Simulation summary

| Formula | Space group | System | experimental value | Functional | Remark | Result |
|---|---|---|---|---|---|---|
| YbHf(PO4)2 | C2/m, #12 | - | - | DFT-HSE06 | - | computed least direct gap 2.01 eV; computed band gap with spin-orbit coupling 1.40 eV; computed least direct gap with spin-orbit coupling 1.40 eV |
| Li2Ru2Ge2B | I4mm | - | - | DFT-r2SCAN | - | density 5.65 g/cm³; cohesive energy 4.49 eV/atom; states at Fermi level 0.281 per eV per atom |
| Cr3CoNi12 | P4/mmm, #123 | - | - | DFT-r2SCAN | - | net moment 0.86 μB per atom |
| Ga6Sn | P4/nbm | - | - | DFT-r2SCAN | - | permittivity at 633 nm (ε1) -53; permittivity at 633 nm (ε2) 33 |
| CaRuO4 | Pbcn, #60 | - | - | DFT-r2SCAN | - | mean phonon frequency (Ca) 198 cm-1; mean phonon frequency (Ru) 252 cm-1; mean phonon frequency (O) 425 cm-1 |
| NaLi2SbCl8 | P-1 | - | - | r²SCAN+rVV10 | - | mean electron mass 2.20 electron masses |
| fcc Pr | - | - | Pr (P63/mmc): band gap = 0 eV (a metal, no gap) | r²SCAN+rVV10 | 4f levels left out | computed band gap 0.00 eV |
| K3GdBr3Cl3 | R3, #146 | - | - | r²SCAN+rVV10 | - | bulk modulus 16 GPa |
| Rh13Ag3In14 | P-3m1, #164 | - | - | Meep, on r²SCAN | - | contrast of the mask's dense lines 97.8 %; mask's difference in best focus between two pitches 5.4 nm |
| Ca2Rh3PdGe4 | P-4m2, #115 | - | - | DFT-r2SCAN | - | electrons per atom (filled shells, Rh 4d) 8.5; band centre from the Fermi level (filled shells, Rh 4d) -2.88 eV; electrons per atom (filled shells, Pd 4d) 9.3; band centre from the Fermi level (filled shells, Pd 4d) -3.94 eV; electrons per atom (filled shells, Ge 4s) 1.5; band centre from the Fermi level (filled shells, Ge 4s) -9.22 eV |
| Y3Cu2Ga7 | Cmmm, #65 | - | - | DFT-r2SCAN | - | states at the Fermi level 0.38 per eV per atom |
| ordered Mg0.5Cd0.5Se | I-42d, #122 | absolute temperature 300 K | - | r²SCAN+rVV10 | - | lattice thermal conductivity (a) 5.2 W/(m K); lattice thermal conductivity (b) 5.2 W/(m K); lattice thermal conductivity (c) 5.2 W/(m K) |